Calculated properties

| Formula | Symmetry | Method | Result |
|---|---|---|---|
| ordered Hf₀.₅Ti₀.₅Si | P2₁/m | DFT-r2SCAN | energy above the ground-state hull 23 meV atom⁻¹; cohesive energy of the solid 5.90 eV/atom; density of states at the Fermi energy 0.23 per eV per atom; unrenormalized Sommerfeld coefficient γ_0 1.06 mJ/(mol K²); theoretical density 7.38 g/cm^3; DFT+SOC formation energy -0.807 eV/atom |
| Sr₂AgZn | P2₁/m | DFT-r2SCAN | energy above the ground-state hull 6 meV atom⁻¹; cohesive energy of the solid 2.22 eV/atom; density of states at the Fermi energy 0.67 per eV per atom; unrenormalized Sommerfeld coefficient γ_0 6.36 mJ/(mol K²); theoretical density 4.57 g/cm^3 |